Simulation summary

formula  space group  case  method  remark  result
Nb  Im-3m  -  r2SCAN  -  magnetic moment 0.0 μB per atom
BaC4O4  I4/mcm  -  r2SCAN  -  rms displacement along one axis at 0 K (Ba) 0.039 Å; rms displacement along one axis at 0 K (C) 0.057 Å; rms displacement along one axis at 0 K (O) 0.068 Å
indium aluminum oxide In3AlO6  R-3  (12-32) surface  r2SCAN  -  surface energy 1.5 J/m²
rhodium nickel phosphide RhNiP  P4/nmm  (100) surface, slab thickness = 6.9 Å  r2SCAN  -  density of states within about 0.2 eV of the Fermi level 0.459 states/eV per atom
Al(SH)Se  Cm  -  r2SCAN+rVV10  -  hole mass (along b) 0.45 m_e; hole mass (along a) 2.6 m_e; hole mass (normal to the ab plane) 28 m_e
LiMnIO6  P312  -  r2SCAN shifted to the HSE06 gap  -  onset of direct absorption at 1 per μm 4.22 eV; calculated onset above band gap 0.26 eV; onset of direct absorption at 10 per μm 4.41 eV; direct absorption at 589 nm 0.00 per μm; efficiency of an ideal solar cell 0.5 μm thick by direct absorption 0.0 %
Ag2GaAlS4  I-4  Al on Ga's site, in the growth that favours it most  r2SCAN with HSE06 band edges  -  formation energy with Fermi level in mid gap -0.03 eV
AgBi2RhO6  R3  -  r2SCAN with spin–orbit coupling  -  r2SCAN gap with the coupling 0.24 eV
film of tetragonal BaO2 (001) on rhombohedral MoS2 (0001)  -  -  r2SCAN+rVV10 with HSE06 band edges  -  valence offset (film less substrate) -0.26 eV; conduction offset (film less substrate) 2.19 eV
intermetallic La2TaNb3Co4  C222  -  PBEsol  -  lowest optical phonon at the zone centre (negative if imaginary) 69.64 cm⁻¹
magnesium ruthenium silicide MgRu2Si  Fm-3m  -  r2SCAN  -  interband ε2 (0.5 eV) 22; interband ε2 (0.75 eV) 6.2; interband ε2 (1 eV) 2.8; interband ε2 (1.25 eV) 2.0; interband ε2 (1.5 eV) 1.7; interband ε2 (2 eV) 3.0
intermetallic MgIrAuZn  Pmmm  -  r2SCAN  -  plasma frequency 5.36 eV; rms Fermi velocity 8.24 ×10⁵ m/s; resistivity times mean free path 14.8 ×10⁻¹⁶ Ω m²; lowest plasma frequency 4.74 eV; highest plasma frequency 5.95 eV; resistivity times mean free path along best axis 11.6 ×10⁻¹⁶ Ω m²
I41/amd YSi2(001) on Fm-3m CaO(100)  -  -  r2SCAN+rVV10 with HSE06 band edges  this method failed a lab check: a barrier's change between two metals on one substrate  electron barrier 1.18 eV; hole barrier 4.13 eV
BaCuO2  P42/mmc  -  r2SCAN+U, at 300 K with vibrations  -  volume at 300 K with vibrations by r2SCAN+U 15.31 Å³ per atom
cadmium telluride CdTe  -  complex of a vacancy on the Cd sublattice and As at the Te position  HSE06  As_Te–v_Cd(+2) can rearrange into a lower defect; As_Te–v_Cd can rearrange into a lower defect; the host may rearrange around As_Te(+1)  binding energy (positive if they attract) (As_Te(+1) + v_Cd(0) + h⁺ → As_Te–v_Cd(+2)) 1.92 eV
Na5Al(PO4)2F2  P-3  -  r2SCAN  -  field gradient Vzz (F) 5.96 ×10²¹ V/m²; field gradient's asymmetry (F) 0.19
HgGa4P4Se  R3m  -  r2SCAN  -  largest Pockels coefficient 5.98 pm/V; largest n3r 181 pm/V; largest n3r over the permittivity along the field 12.5 pm/V
intermetallic ScAu4  I4/m  -  r2SCAN  -  width of hyperbolic range 0.00 eV; mean interband ε2 from 800 to 2500 nm 18
intermetallic Y3Ru  Pnma  Ru_Y–Y_Ru double antisite, charge: 0  r2SCAN  -  energy to exchange two nearby atoms 4.28 eV
interface of Ge with Al0.25Ga0.75As0.0625P0.625Sb0.3125, (110) orientation, at the in-plane lattice constant of GaAs  -  -  HSE06 with spin–orbit coupling  -  hole barrier from the first layer into the second 0.624 eV; calculated first layer's gap 0.711 eV; calculated second layer's gap 1.541 eV
InAs (100)–Ta interface  -  -  r2SCAN with HSE06 band edges  this method failed a lab check: a barrier's change between two contacts on one III–V crystal; this method failed a lab check: a barrier's change between two nitrides or other such compounds on Si or Ge  electron barrier -0.473 eV; hole barrier 0.723 eV
ytterbium palladium fluoride YbPdF6  R-3  -  r2SCAN  -  electron effective mass 10.00 electron masses
intermetallic Ta2MoFe  Fm-3m  -  r2SCAN  -  bulk modulus 220 GPa
platinum aluminum fluoride PtAl7F24  P-1  -  r2SCAN0  -  calculated band gap 4.2 eV